First-principles data

formula  space group  case  theory  remark  result  experimental value
AuCu2In  P3m1, No. 156  -  PET-OMat-S (machine-learned potential)  doubtful: it relaxed to a cell whose proportions differ from the given one's by over 8%  minimum optical phonon frequency ω_min at the Γ point (imaginary modes negative) 58.17 1/cm  -
N2TaTi2W  P4mm, No. 99  -  PET-OMat-S (machine-learned potential)  -  minimum optical phonon frequency ω_min at the Γ point (imaginary modes negative) 74.00 1/cm  -
Br4InNa  P3m1, No. 156  uniaxial strain ε = -1.5% along [11-20]  PBE+D3(BJ)  -  minimum optical phonon frequency ω_min at the Γ point (imaginary modes negative) 30.59 1/cm  -
α-quartz BeF2  P3_121, No. 152  -  DFT-PBEsol  -  minimum optical phonon frequency ω_min at the Γ point (imaginary modes negative) 87.49 1/cm; one-third of the trace of the high-frequency dielectric tensor 1.832; static refractive index n(0) averaged over directions 1.353; birefringence n∥ − n⊥ relative to the optic axis 0.003  BeF2 (amorphous, glass): refractive index = 1.27 (at 589 nm)